First-principles data

With DFT-r2SCAN, we obtain for RbAl(SO4)2 (P-3m1, #164) a cell volume V (12 atoms) of 172.6 Å³.
With DFT-r2SCAN, we obtain for TaV15Si8O56 (R3, #146) a volume of the conventional unit cell (hexagonal axes) of 3262 Å³ and a number of atoms in the cell of 240.
With DFT-PBE, we obtain for LaIrGe (P4/nmm, #129) a unit-cell volume (6 atoms) of 133.8 Å³.
Calculations on MoIrB2 (Imm2, #44) with r2SCAN+rVV10 yield a conventional cell volume of 85.36 Å³ and a number of atoms in the cell of 8.
With DFT-r2SCAN, we obtain for KBeH3 (Pm-3m) a cell volume V of 46.30 Å³ and a number of atoms in the cell of 5.
Calculations on In3GaAsSb3 (Pm) with DFT-r2SCAN yield a cell volume V of 254.6 Å³ and a number of atoms in the cell of 8.
Calculations on Ge with GFN1-xTB (tight binding) yield a unit cell volume of 195.1 Å³ and a number of atoms in the cell of 8.
With DFT-PBE, we obtain for LiAg3O2 (R-3m, #166) a volume of the conventional unit cell (hexagonal axes) of 301.3 Å³ and a number of formula units Z of 3.
With r2SCAN+rVV10, we obtain for Sr4Hf3Si(BO3)8 (R-3, #148) a cell volume V (hexagonal axes, Z = 3) of 1380 Å³.
With DFT-r2SCAN, we obtain for MnFeSi (P-62m, #189) a cell volume of 108.7 Å³ and a number of formula units Z of 3.
With SevenNet-0 (machine-learned potential), we obtain for Rh2HgGa (P42/mmc, #131) a cell volume (16 atoms) of 256.8 Å³.
With DFT-HSE06, we obtain for Bi2VO5 (Pbcn, #60) a unit cell volume of 441.6 Å³ and a number of atoms in the cell of 32.
With DFT-PBEsol, we obtain for YNaGe2S4 (P2/m, #10) a unit-cell volume (8 atoms) of 164.3 Å³.
With DFT (LDA), we obtain for Ba2CdB2O6 (C2/m, #12) a volume of the unit cell of 284.3 Å³ and a number of formula units Z of 2.
With MEAM (force field), we obtain for Fe5Pd7 (C2/m, #12) a unit cell volume of 331.6 Å³ and a number of formula units Z of 2.
Calculations on Pd2CoIn (P4/mmm, #123) with DFT-PBEsol yield a cell volume (4 atoms) of 59.30 Å³ and a volume per atom of 14.82 Å³.